DFT results

At the r2SCAN level, rhombohedral TlSc$_{3}$(BO$_{3}$)$_{4}$ in #155 shows a vibrational entropy (50 K) of 20 J/(mol K), a vibrational entropy (100 K) of 74 J/(mol K), a vibrational entropy (200 K) of 200 J/(mol K), a vibrational entropy (298 K) of 314 J/(mol K), a vibrational entropy (600 K) of 576 J/(mol K) and a vibrational entropy (1000 K) of 804 J/(mol K).